Simulation summary

CrTiIrO6 (P4_2nm)
functional: r²SCAN+U
energy above hull: 40 meV/atom
density: 6.92 g/cm³
formation energy with spin-orbit coupling: -2.134 eV/atom

CsTbS2 (P6_3/mmc)
functional: r²SCAN+rVV10
remark: 4f levels left out
energy above hull: 0.0 meV/atom
density: 5.14 g/cm³

Na2BaCaBr6 (R3)
functional: r²SCAN+rVV10
energy above hull: 52 meV/atom
cohesive energy: 3.68 eV/atom
density: 3.57 g/cm³

Y3ZnS (Pnma)
functional: r²SCAN+rVV10
energy above hull: 50 meV/atom
cohesive energy: 4.61 eV/atom
density: 4.88 g/cm³

Cs6Fe2O5 (Cm)
functional: r²SCAN+U+rVV10
energy above hull: 0.0 meV/atom
density: 5.03 g/cm³

Cs3PdCl6 (P21/c)
functional: r²SCAN+rVV10
energy above hull: 82 meV/atom
cohesive energy: 3.14 eV/atom
density: 3.51 g/cm³

K4Tl3MnO8 (C2/m)
functional: r2SCAN
energy above hull: 109 meV/atom
cohesive energy: 3.55 eV/atom
density: 6.59 g/cm³
formation energy with spin-orbit coupling: -1.309 eV/atom

NaCuPd2F8 (C2/m)
functional: r²SCAN+U
energy above hull: 58 meV/atom
density: 4.82 g/cm³

ZnGa2Po4 (P-42m)
functional: r²SCAN+rVV10
energy above hull: 7 meV/atom
cohesive energy: 2.74 eV/atom
density: 7.54 g/cm³
formation energy with spin-orbit coupling: -0.143 eV/atom

Ca2AgSbSe4 (P2/m)
functional: r²SCAN+rVV10
energy above hull: 102 meV/atom
cohesive energy: 3.83 eV/atom
density: 5.22 g/cm³
formation energy with spin-orbit coupling: -1.176 eV/atom

C11H12N2S (P-1)
functional: r²SCAN+rVV10
energy above hull: 162 meV/atom
cohesive energy: 4.87 eV/atom
density: 1.44 g/cm³

SrYbH2Cl2 (P4mm)
functional: r2SCAN
energy above hull: 44 meV/atom
cohesive energy: 3.59 eV/atom
density: 5.18 g/cm³
formation energy with spin-orbit coupling: -1.720 eV/atom

Rb2PuBr4Cl2 (C2/m)
functional: r²SCAN+U
energy above hull: 8 meV/atom
density: 4.29 g/cm³

RbMnAtO6 (P312)
functional: r2SCAN
energy above hull: 126 meV/atom
density: 4.98 g/cm³
formation energy with spin-orbit coupling: -1.012 eV/atom

Na8Sn4O11 (P1)
functional: r2SCAN
energy above hull: 53 meV/atom
cohesive energy: 4.10 eV/atom
density: 4.78 g/cm³
formation energy with spin-orbit coupling: -1.798 eV/atom

KCaNiCl6 (C2)
functional: r²SCAN+U+rVV10
energy above hull: 136 meV/atom
density: 2.35 g/cm³

K2LaReO6 (Fm-3m)
functional: r2SCAN
energy above hull: 35 meV/atom
cohesive energy: 5.42 eV/atom
density: 5.36 g/cm³
formation energy with spin-orbit coupling: -2.394 eV/atom

Cs2RbGa9 (I-4m2)
functional: r2SCAN
energy above hull: 0.0 meV/atom
cohesive energy: 2.53 eV/atom
density: 5.30 g/cm³

Rb2CuCl4 (P4/mmm)
functional: r²SCAN+rVV10
energy above hull: 29 meV/atom
cohesive energy: 3.24 eV/atom
density: 2.83 g/cm³

SrAlPuO6 (P-31c)
functional: r2SCAN
energy above hull: 110 meV/atom
cohesive energy: 5.68 eV/atom
density: 5.99 g/cm³
formation energy with spin-orbit coupling: -2.899 eV/atom

K3PaSn2S6 (C2/m)
functional: r²SCAN+rVV10
energy above hull: 0.0 meV/atom
cohesive energy: 4.26 eV/atom
density: 4.03 g/cm³
formation energy with spin-orbit coupling: -1.345 eV/atom

LiInBr4 (C2/m)
functional: r²SCAN+rVV10
energy above hull: 2 meV/atom
cohesive energy: 2.95 eV/atom
density: 4.49 g/cm³

BiClF8 (P-1)
functional: r²SCAN+rVV10
energy above hull: 0.0 meV/atom
cohesive energy: 2.60 eV/atom
density: 4.56 g/cm³
formation energy with spin-orbit coupling: -1.456 eV/atom

BaCrF4 (I4/mcm)
functional: r²SCAN+U
energy above hull: 50 meV/atom
density: 4.34 g/cm³